Calculated properties

Within r2SCAN meta-GGA, monoclinic Y₃Rh₄In₇ (#12) is found to have a number of 5p electrons per indium atom in filled states of 2.1 and an In 5p-band center vs. E_F (occupied states) of -3.11 eV.

V3B4 (Immm) was studied in r2SCAN meta-GGA, where its dimensionless electron–phonon coupling (EPC) strength λ equals 0.28, its share of the total EPC constant due to the three lowest-frequency phonon branches equals 25 %, its superconducting transition temperature equals 0.00 K, its anisotropic superconducting transition temperature equals 0.00 K, its Sommerfeld constant γ including the electron-phonon factor (1 + λ) equals 8.1 mJ/(K² mol of formula units) and its Fermi-level density of states g(E_F) summed over spin equals 0.38 per eV per atom.

Within HSE06 hybrid DFT, the (111̄) surface plane of monoclinic Ag₂CuFeF₇ (#15) (outermost layer F, subsurface F and F, from the bulk band edges) is found to have a conduction band minimum below the vacuum level of 5.29 eV.

monoclinic Rb₃K₂AtO₆ (#12) was studied in r2SCAN meta-GGA, where its volume per atom equals 19.2 Å³ per atom.

Within HSE06 hybrid DFT, cubic ordered Mg₀.₅Cd₀.₅Sc (#225) (constrained to the MgSc₂In lattice) is found to have a density of states N(E) averaged over approximately E_F ± 0.2 eV of 0.701 states/eV per atom and a mean Fermi velocity ⟨v_F⟩ of 3.359 10⁵ m/s.

cubic Fr₂TlCuF₆ (#225) was studied in r2SCAN meta-GGA, where its volume per atom equals 19.1 Å³ per atom.

tetragonal ZrTiSn (#139) was studied in r2SCAN meta-GGA, where its resistivity–mean free path product along the worst axis equals 61.1 ×10⁻¹⁶ Ω m².

HfNi2Ga on Ga2AsP(110) was studied in r2SCAN meta-GGA, where its interface energy equals 0.85 J/m2.

Ti4Te5 (I4/mmm) was studied in r²SCAN+rVV10, where its density ρ equals 6.55 g/cm^3, its E_compound − E_competing phases equals 213 meV per atom, its cohesive energy equals 4.23 eV/atom and its DOS at the Fermi level equals 0.59 per eV per atom.

tetragonal Mn₂FeIr₉ (#123) was studied in r2SCAN meta-GGA, where its N_3d(E_F) of Mn in states/(eV·Mn atom) equals 0.53, its N_3d(E_F) of Fe in states/(eV·Fe atom) equals 0.40 and its N_5d(E_F) of Ir in states/(eV·Ir atom) equals 0.87.

Within r2SCAN meta-GGA, orthorhombic Mg₃Al₁₁ (#71) is found to have a L* value of 94, an a* coordinate in CIELAB color space of 0.00, a yellowness (b*) of -1 and a CIELAB chroma C* of 1.

Within r2SCAN meta-GGA, monoclinic Pb₂Cd(BO₃)₂ (#12) is found to have an E above hull of 44 meV per atom, a cohesive energy of 5.17 eV/atom, a density ρ of 7.55 g/cm^3 and a SOC-corrected formation energy of -1.819 eV/atom.

Within r2SCAN meta-GGA, Sr(N3)Br (P21/m) is found to have an E above hull of 43 meV per atom, a cohesive energy of 4.38 eV/atom and a density ρ of 3.81 g/cm^3.

Within r²SCAN+rVV10, amorphous Si89B11 at 2.267 g/cm³ (remark: a learned potential made the glass) is found to have a pressure in the simulation cell of -1.7 GPa.

Within r2SCAN meta-GGA, orthorhombic Co₂Pt₈Be₇Ga₃ (#47) (non-spin-polarized) is found to have a B_0 of 214 GPa.

monoclinic CdHfSiO₅ (#15) was studied in r2SCAN meta-GGA, where its V_zz at the Cd nucleus equals -18.1 ×10²¹ V/m², its EFG asymmetry parameter η at the Cd site equals 0.92, its V_zz at the Hf nucleus equals -22.7 ×10²¹ V/m², its EFG asymmetry parameter η at the Hf site equals 0.25, its magnitude of the Hf quadrupole coupling constant equals 1853 MHz and its highest-frequency Hf NQR line equals 395 MHz.

triclinic CuCd₂As₂O₈ (#2) was studied in PBEsol+U, where its net magnetic moment μ equals 0.08 μB/atom.

Fluorine substituting for oxygen in M'-lutetium tantalate (at (0.25, 0.08, 0.59), Wyckoff 4g, synthesis conditions most conducive to this defect) was studied in r²SCAN with HSE06 band edges, where its formation energy at the VBM for charge state +1 equals -3.56 eV, its formation energy at the VBM for charge state 0 equals 0.93 eV and its formation energy at the VBM for charge state -1 equals 6.58 eV.

hexagonal RbAlSi (#187) was studied in r2SCAN meta-GGA (remark: doubtful: two programs disagree under PBEsol), where its directionally averaged lattice thermal conductivity κ_L at room temperature equals 9.778 W/(m·K), its lattice thermal conductivity perpendicular to the c axis at room temperature equals 13.46 W/(m·K), its κ_L along the c axis at room temperature equals 2.409 W/(m·K) and its directionally averaged lattice thermal conductivity at room temperature without isotope scattering equals 9.888 W/(m·K).

Within r²SCAN+U, tetragonal Pt₂TiO₆ (#136) (temperature: 300) is found to have a phonon thermal conductivity κ_ph in the direction where it is highest, from the Boltzmann equation with r2SCAN+U at room temperature of 36.55 W/(m·K), a directionally averaged isotopically pure lattice thermal conductivity κ_lat at room temperature from the Boltzmann transport equation with r²SCAN+U of 30.35 W/(m·K), a four-phonon contribution to the total scattering rate of heat-carrying phonons at room temperature (BTE, r2SCAN+U) of 3.7 %, a Λ_50 (r2SCAN+U phonon BTE, 300 K) of 86.9 nm, an a-axis lattice thermal conductivity κ_lat at room temperature (r2SCAN+U, phonon BTE) of 26.74 W/(m·K) and a lattice thermal conductivity along the b axis at room temperature (BTE, r2SCAN+U) of 26.74 W/(m·K).

trigonal ordered W₀.₅Mo₀.₅Se₀.₅S₁.₅ (#156) (absolute temperature 600 K) was studied in r²SCAN+rVV10, where its median v_g of heat-carrying phonons along the direction of lowest κ equals 1.5 km/s and its median phonon lifetime (heat-carrying modes, minimum-κ direction) equals 92 ps.

monoclinic copper diphosphide (#14) (absolute temperature 600 K) was studied in r2SCAN meta-GGA, where its 100 × F_cubic/F_harmonic at classical thermal displacements equals 25, its 100 × τ_4ph⁻¹/τ_total⁻¹ for heat-carrying modes equals 32 and its percentage contribution of tunneling to thermal conductivity equals 18.

monoclinic Rh₃Bi₂S₂ (#12) was studied in r2SCAN meta-GGA, where its principal plasma energy ratio ħω_p,mid/ħω_p,max equals 0.85, its solar absorptance of a flat surface equals 48 %, its visible light transmission (VLT) at 200 nm film thickness equals 0.00 %, its −ε′/ε″ (555 nm) equals 0.00, its reflectance at 555 nm equals 51 % and its reflectance contrast between polarisations at 555 nm equals 10 points.

triclinic CsAs₂Te₄ (#1) was studied in r²SCAN+rVV10, where its As–Te nearest-neighbor distance equals 2.56 Å, its Cs–As nearest-neighbor distance equals 3.71 Å and its Cs–Te nearest-neighbor distance equals 3.75 Å.

Within HSE06 hybrid DFT, monoclinic InSeF (#12) is found to have a calculated lowest direct bandgap of 2.24 eV and a calculated E_g^SOC of 1.86 eV.

Within r2SCAN meta-GGA, orthorhombic LaRuGa₂ (#62) is found to have a B_0 of 104 GPa.

Within HSE06 hybrid DFT, cubic ordered SrSi₀.₅Ge₀.₅O₃ (#225) is found to have a calculated energy gap of 3.14 eV.

Within r²SCAN+rVV10, PbLa2I8 (C2/m) is found to have an E above hull of 28 meV per atom, a cohesive energy of 3.57 eV/atom, a density ρ of 5.49 g/cm^3 and a SOC-corrected formation energy of -1.425 eV/atom.

Within r²SCAN+rVV10 with HSE06 band edges, fluorine substituting for tellurium in orthorhombic BaSc₂Te₄ (#62) (4c site (0.09, 0.25, 0.57)) is found to have a (+/0) donor level above the valence band of 1.02 eV and a donor ionization energy (+/0) of 0.02 eV.

monoclinic ZnIn₂TeS₃ (#10) (absolute temperature 600 K) was studied in r²SCAN+rVV10, where its median speed of the phonons responsible for heat conduction along the easiest heat-flow direction equals 1.6 km/s and its median heat-carrier lifetime in the most thermally conductive direction equals 13 ps.

Within r2SCAN meta-GGA, Li2Co2Rh2Ga5 (R-3m) is found to have a largest atom-resolved magnetic moment of 0.94 μB, a saturation magnetization of 0.00 T, an absolute spin polarisation at the Fermi level of 0.00 % and an E(lowest non-FM order) − E(FM) of -16 meV per magnetic atom.

Within DFT (PBEsol), Ru substituting for Rh in V5RhSi2 (P-4m2) (1 in 4) is found to have a density of states N(E) averaged over approximately E_F ± 0.4 eV of 0.651 states/eV per atom.